DFT results

When SrMgZnIn$_2$ (I4mm) is calculated with DFT (r2SCAN), the principal EFG component V$_{zz}$ at the In site is -7.70 ×10²¹ V/m², the η of the EFG at In is 0.16, the abs(C$_Q$) for In is 144 MHz and the maximum indium nuclear quadrupole resonance (NQR) frequency is 23.9 MHz.